DFT results

RuOsTe4 (P2/m) was studied in r²SCAN, where its unit cell volume equals 139.1 Å³ and its number of formula units Z equals 1.
Within r2SCAN+rVV10, HfBa2Te4 (Pbam) is found to have a unit cell volume (14 atoms) of 525.4 Å³.
Within r²SCAN, MgLa2SnO6 (R-3) is found to have a volume of the unit cell (hexagonal axes, 30 atoms) of 386.5 Å³.
Within r²SCAN, Co5CeP3 (Pnma) is found to have a cell volume of 446.0 Å³ and a number of formula units Z of 4.
TiZr4C4 (I4/m) was studied in PBEsol, where its volume of the unit cell equals 244.9 Å³ and its number of atoms in the cell equals 18.
Within r²SCAN, NiCu3N (Pm-3m) is found to have a unit cell volume of 53.75 Å³ and a number of formula units Z of 1.
AuLu2LiO2Te2 (P-4m2) was studied in LDA, where its unit cell volume (8 atoms) equals 144.6 Å³ and its volume per atom equals 18.07 Å³.
Within r2SCAN+D3(BJ), SnH (R-3m) is found to have a unit-cell volume (hexagonal axes) of 235.1 Å³, a number of atoms in the cell of 12 and a volume per atom of 19.59 Å³.
Within GFN1-xTB (tight binding), zinc-blende SiGe (F-43m) is found to have a unit cell volume of 185.1 Å³, a number of atoms in the cell of 8 and a volume per atom of 23.14 Å³.
chalcopyrite copper gallium telluride (I-42d) was studied in PBEsol, where its conventional cell volume (16 atoms) equals 428.9 Å³.
InSr2 (Pnma) was studied in r²SCAN, where its cell volume (Z = 4) equals 472.4 Å³.
Within PET-OMat-S (machine-learned potential), TaWC (P3m1) is found to have a conventional cell volume (Z = 1) of 39.85 Å³ and a volume per atom of 13.28 Å³.
In15Y15Pb2O48 (P1) was studied in r2SCANh, where its unit cell volume equals 1038 Å³ and its number of formula units Z equals 1.
Within r²SCAN, Sc2MnNi (P4/mmm) is found to have a cell volume (4 atoms) of 69.08 Å³.
PdGdSb2 (P4/nmm) was studied in r²SCAN, where its volume of the conventional unit cell (Z = 2) equals 191.0 Å³.
Within HSE06, AlSc3O6 (Ia-3) is found to have a unit cell volume (Z = 8) of 883.2 Å³.